Computed values

GGA-PBEsol gives L21 MnAu2Al a volume of the conventional unit cell (Z = 4) of 251.7 Å³. DFT-LDA predicts that PbSe (I4/mmm) has a volume of the conventional unit cell of 110.7 Å³ and a number of formula units Z of 2. HSEsol gives Ni12AlP3 (P4/mmm) a volume of the conventional unit cell of 161.8 Å³ and a number of formula units Z of 1. r2SCAN-L gives TiCd2Sn (P4/mmm) a volume of the conventional unit cell of 81.25 Å³ and a number of atoms in the cell of 4. r²SCAN gives Sc5O2 (C2/c) a volume of the conventional unit cell of 467.9 Å³ and a number of atoms in the cell of 28. GGA-PBEsol predicts that Ta5Cr (P4/mmm) has a volume of the conventional unit cell of 99.52 Å³ and a number of formula units Z of 1. mBEEF gives Cu2HgTiS4 (I-42m) a volume of the conventional unit cell (Z = 2) of 326.2 Å³ and a volume per atom of 20.39 Å³. SevenNet-0 (machine-learned potential) gives La3As2Se (Immm) a volume of the conventional unit cell (Z = 2) of 349.5 Å³.